Simulation summary

Fe3C2 (space group Pnma, #62)
functional: DFT (LDA)
remark: another spin order may be lower
total magnetic moment: 3.39 μB/formula unit

Sn2Ta2O7 (space group Cc, #9)
functional: DFT (r2SCAN)
total magnetic moment per formula unit: 0.00 μB

AlSe (space group P63/mmc)
functional: r2SCAN+rVV10
total magnetic moment: 0.00 μB per formula unit

GdCo3GaB (space group P6/mmm)
functional: DFT (r2SCAN)
magnetic moment: 5.53 μB per formula unit